First-principles data

We ran DD-RSH-CAM on a vacancy on the O sublattice in pyrochlore O7Ti2Tm2 (on the 48f position with (x, y, z) = (0.42, 0.12, 0.12)) (remark: further charges may be stable; 4f levels left out) and found that its (+2/0) level relative to the valence band maximum is 4.47 eV and its (+2/0) level's depth below the conduction band minimum is 0.98 eV.
We ran PET-OMAD-S (machine-learned potential) on TlSe-type GaInSe2 in I4/mcm (+2.4% [110] uniaxial strain) and found that its strain energy is 1.373 meV/atom and its uniaxial normal stress (compression negative) is 0.718 GPa.
When Ge2HfTi3 in Fmm2 is calculated with PBEsol, the formation energy from the elements is -0.6 eV atom⁻¹.
We ran revTPSS on Ag2Al2NiRh in P4mm (under 5 GPa) and found that its density of states N(E) averaged over approximately E_F ± 0.4 eV is 0.591 states/eV per atom.